Within r²SCAN, PuFeLiO$_{6}$ [P4$_{2}$nm, #102] is found to have an energy of formation of -1.98 eV/atom.
AgAu$_{5}$ [P$\bar{6}$2m, #189] was studied in HSEsol, where its density of states within about 0.2 eV of the Fermi level equals 0.230 states/eV per atom.